Computed values

CaYAlO4 in I4mm
functional: r2SCAN
field gradient Vzz (Al): 2.09 ×10²¹ V/m²
field gradient's asymmetry (Al): 0.00
quadrupole coupling size (Al): 7.41 MHz
highest NQR line (Al): 2.22 MHz

Cu6ScO8 in Fm-3m
functional: r2SCAN
field gradient Vzz (Cu): 0.80 ×10²¹ V/m²
field gradient's asymmetry (Cu): 0.32
quadrupole coupling size (Cu): 4.23 MHz
highest NQR line (Cu): 2.15 MHz
field gradient Vzz (Sc): -0.56 ×10²¹ V/m²
field gradient's asymmetry (Sc): 0.01

Sr2Sb2S5 in Ima2
functional: r2SCAN+rVV10
field gradient Vzz (Sr): -4.79 ×10²¹ V/m²
field gradient's asymmetry (Sr): 0.50
quadrupole coupling size (Sr): 35.3 MHz
highest NQR line (Sr): 5.77 MHz

VRhGe in P4/nmm
functional: r2SCAN
field gradient Vzz (Ge): -7.48 ×10²¹ V/m²
field gradient's asymmetry (Ge): 0.00
quadrupole coupling size (Ge): 35.5 MHz
highest NQR line (Ge): 5.91 MHz

C10H23N2O2PS2 in P-1
functional: r2SCAN+rVV10
field gradient Vzz (P): -4.52 ×10²¹ V/m²
field gradient's asymmetry (P): 0.05

CaPdPt2O6 (calcium palladium platinum oxide) in Cmmm
functional: r2SCAN
field gradient Vzz (Ca): -5.28 ×10²¹ V/m²
field gradient's asymmetry (Ca): 0.42
quadrupole coupling size (Ca): 5.20 MHz
highest NQR line (Ca): 1.09 MHz

CaRuRhC2 in I-4m2
functional: r2SCAN
field gradient Vzz (Ca): -2.39 ×10²¹ V/m²
field gradient's asymmetry (Ca): 0.00
quadrupole coupling size (Ca): 2.35 MHz
highest NQR line (Ca): 0.505 MHz
field gradient Vzz (Ru): 8.00 ×10²¹ V/m²
field gradient's asymmetry (Ru): 0.00

Cu2HgO4 (copper mercury oxide) in I41/a
functional: r2SCAN
field gradient Vzz (Cu): -10.4 ×10²¹ V/m²
field gradient's asymmetry (Cu): 0.25
quadrupole coupling size (Cu): 55.4 MHz
highest NQR line (Cu): 28.0 MHz
field gradient Vzz (O): -10.6 ×10²¹ V/m²
field gradient's asymmetry (O): 0.44

NbV2Ir in P42/mmc
functional: r2SCAN
field gradient Vzz (Nb): 13.5 ×10²¹ V/m²
field gradient's asymmetry (Nb): 0.00
quadrupole coupling size (Nb): 104 MHz
highest NQR line (Nb): 17.4 MHz
field gradient Vzz (V): 1.27 ×10²¹ V/m²

FeCo2 intermetallic in Cmmm
functional: r2SCAN
field gradient Vzz (Fe): 1.28 ×10²¹ V/m²
field gradient's asymmetry (Fe): 0.20

Ag2P3O9 in P63/mcm
functional: r2SCAN
field gradient Vzz (Ag): 4.11 ×10²¹ V/m²
field gradient's asymmetry (Ag): 0.00
field gradient Vzz (P): -7.41 ×10²¹ V/m²
field gradient's asymmetry (P): 0.92

Hf3GeN in Cmcm
functional: r2SCAN
field gradient Vzz (Ge): 1.96 ×10²¹ V/m²
field gradient's asymmetry (Ge): 0.25
quadrupole coupling size (Ge): 9.28 MHz
highest NQR line (Ge): 1.54 MHz
field gradient Vzz (N): -1.51 ×10²¹ V/m²
field gradient's asymmetry (N): 0.91

CaPd2Ga intermetallic in R-3m
functional: r2SCAN
field gradient Vzz (Ca): -3.32 ×10²¹ V/m²
field gradient's asymmetry (Ca): 0.00
quadrupole coupling size (Ca): 3.28 MHz
highest NQR line (Ca): 0.702 MHz
field gradient Vzz (Pd): 8.20 ×10²¹ V/m²
field gradient's asymmetry (Pd): 0.00

YScCu3 intermetallic in Cmcm
functional: r2SCAN
field gradient Vzz (Y): 1.32 ×10²¹ V/m²
field gradient's asymmetry (Y): 0.15
field gradient Vzz (Sc): -1.30 ×10²¹ V/m²
field gradient's asymmetry (Sc): 0.17
quadrupole coupling size (Sc): 6.92 MHz
highest NQR line (Sc): 1.48 MHz

LaAu2Zn6 intermetallic in P4/mmm
functional: r2SCAN
field gradient Vzz (La): 8.41 ×10²¹ V/m²
field gradient's asymmetry (La): 0.00
quadrupole coupling size (La): 41.9 MHz
highest NQR line (La): 8.97 MHz

Ga(IO3)3 in P63
functional: r2SCAN
field gradient Vzz (Ga): 0.142 ×10²¹ V/m²
field gradient's asymmetry (Ga): 0.00
quadrupole coupling size (Ga): 0.587 MHz
highest NQR line (Ga): 0.293 MHz
field gradient Vzz (I): -55.9 ×10²¹ V/m²
field gradient's asymmetry (I): 0.25

Y3Ni4In2 intermetallic in C2/m
functional: r2SCAN
field gradient Vzz (In): 16.6 ×10²¹ V/m²
field gradient's asymmetry (In): 0.06
quadrupole coupling size (In): 309 MHz
highest NQR line (In): 51.5 MHz

Li2PbBeO4 in I-4
functional: r2SCAN
field gradient Vzz (Pb): -2.07 ×10²¹ V/m²
field gradient's asymmetry (Pb): 0.00
field gradient Vzz (Be): 0.06 ×10²¹ V/m²
field gradient's asymmetry (Be): 0.00
quadrupole coupling size (Be): 0.076 MHz
highest NQR line (Be): 0.038 MHz

NaPd2S3 in P-3m1
functional: r2SCAN
field gradient Vzz (Na): -0.50 ×10²¹ V/m²
field gradient's asymmetry (Na): 0.00
quadrupole coupling size (Na): 1.27 MHz
highest NQR line (Na): 0.633 MHz
field gradient Vzz (S): -4.71 ×10²¹ V/m²
field gradient's asymmetry (S): 0.65

double perovskite Sm2NiMnO6
functional: r2SCAN+U
field gradient Vzz (Ni): -1.04 ×10²¹ V/m²
field gradient's asymmetry (Ni): 0.64
quadrupole coupling size (Ni): 4.08 MHz
highest NQR line (Ni): 2.17 MHz
field gradient Vzz (Mn): 0.85 ×10²¹ V/m²
field gradient's asymmetry (Mn): 0.56

Sc2Rh4Ir2C (scandium rhodium iridium carbide) in I4/mmm
functional: r2SCAN
field gradient Vzz (Sc): 0.84 ×10²¹ V/m²
field gradient's asymmetry (Sc): 0.00
quadrupole coupling size (Sc): 4.44 MHz
highest NQR line (Sc): 0.952 MHz

Na2PbF4 in Fd-3m
functional: r2SCAN
field gradient Vzz (Na): -0.54 ×10²¹ V/m²
field gradient's asymmetry (Na): 0.00
quadrupole coupling size (Na): 1.35 MHz
highest NQR line (Na): 0.674 MHz
field gradient's asymmetry (Pb): 0.00

Na3Sr3Bi2P (sodium strontium bismuth phosphide) in P-62m
functional: r2SCAN+rVV10
field gradient Vzz (Na): 0.46 ×10²¹ V/m²
field gradient's asymmetry (Na): 0.55
quadrupole coupling size (Na): 1.16 MHz
highest NQR line (Na): 0.611 MHz
field gradient Vzz (Sr): 2.75 ×10²¹ V/m²
field gradient's asymmetry (Sr): 0.24

Zr2Fe3Rh in P63/mmc
functional: r2SCAN
field gradient Vzz (Rh): -2.06 ×10²¹ V/m²
field gradient's asymmetry (Rh): 0.00